Q: What does r²SCAN give for the LuSi/Si(001) interface, with interfacial Pt?
A: The specific interfacial energy is 0.63 J m-2.

Task: estimate the r²SCAN result for the Zr₂Ga/6H-SiC(0001) interface.
Answer: specific interfacial energy 1.13 J m-2

Q: What does r²SCAN give for ScSi on Si(111), with segregated P?
A: The specific interfacial energy is 0.71 J m-2.

Task: estimate the r²SCAN result for the TaRu/Ga₂AsP(001) interface.
Answer: specific interfacial energy 0.86 J m-2

Q: What does r²SCAN give for the Hf₂Si/Si(001) interface, with interfacial Ir?
A: The specific interfacial energy is 0.59 J m-2.